DFT results

r2SCANh gives CsSmGeSe4 (space group P2_12_12_1, #19) a cell volume of 898.8 Å³ and a number of formula units Z of 4.